According to PBEsol, AsBa in P-62m (remark: doubtful: the gap is so narrow that the bands may be inverted) has a hole effective mass (harmonic mean over directions) of 0.650 mₑ.
According to r2SCAN+rVV10, CdCsLaTe3 in Cmcm has a root-mean-square displacement of Cs along one axis at 298 K of 0.170 Å, a root-mean-square displacement of La along one axis at 298 K of 0.121 Å, a root-mean-square displacement of Cd along one axis at 298 K of 0.139 Å and a root-mean-square displacement of Te along one axis at 298 K of 0.127 Å.
According to rev-vdW-DF2, Au2Ca2F2STe in P4mm has a ΔEf of -1.92 eV/atom.
At the HSE06 level, Br3ClGeNa2 in Amm2 shows a volume per atom of 29.5 Å^3/atom.
At the r2SCAN level, the Co3Si5Y2 (12-1) surface in C2/c (Co3Si5Y2-terminated, with Co3Si5Y2 beneath) shows a scalar surface stress ½ Tr f (positive if tensile) of 1.7 N/m.
According to r2SCAN, the Ba6O14Ru3 (0001) surface in P3 (terminated by half a plane of O, with 3 Ba beneath) has a vacuum work function of 2.25 eV.
At the r2SCAN level, Rh3Zn4 in R-3 shows a minimum Rh–Zn interatomic distance of 2.54 Å and a dNN(Zn–Zn) of 2.58 Å.
At the r2SCAN level, epsilon1-Cu3Ge in Pmmn (-1.5% uniaxial strain along [001], other dimensions held) shows a lowest ω_opt(Γ) (< 0 if imaginary) of 110.3 1/cm.
According to r2SCAN+rVV10, O3TiTl2 in Pnma has a ΔEf of -2.09 eV/atom.
According to r2SCAN with HSE06 band edges, the O_As defect in AsRhSb in P2_1/c (at the chemical potential limit most favorable to the defect) (remark: further charges may be stable) has a formation energy E_f of the defect with charge +1 for a Fermi level at the top of the valence band of 1.56 eV, a formation energy E_f of the defect with charge 0 for a Fermi level at the top of the valence band of 1.98 eV and a formation energy E_f of the defect with charge -1 for a Fermi level at the top of the valence band of 2.36 eV.
According to HISS, the AuCs2CuI6 (100) surface in I4/mmm (slab thickness = 16.1 Å) has a surface ionisation energy of 6.76 eV.
At the r2SCAN+rVV10 level, Au(111) on Ti-terminated Ti2SC(0001) (211 MAX structure) shows a work of separation (WoS) of 4.02 J m-2, a work of adhesion (capped at twice the metal surface energy) of 2.45 J m-2, a Young's contact angle of 0 ° and an interfacial spacing d of 2.35 Å.